When orthorhombic strontium silver zirconium telluride (SrAg2ZrTe4) (space group Cmm2, #35) is calculated with r2SCAN, the volume of the conventional unit cell is 512.8 Å³, the number of atoms in the cell is 16 and the volume per atom is 32.05 Å³.
We ran PBE+D3(BJ) on trigonal ReS2Se2V (space group P3m1, #156) and found that its volume of the conventional unit cell is 105.0 Å³ and its number of atoms in the cell is 6.
We ran r2SCAN+rVV10 on LuBi3O4Cl4 (space group Amm2) and found that its unit cell volume (Z = 2) is 436.6 Å³.
When rhombohedral scandium cobalt hydride (ScCoH6) (space group R-3m, #166) is calculated with r2SCAN, the conventional cell volume (hexagonal axes) is 154.3 Å³ and the number of atoms in the cell is 24.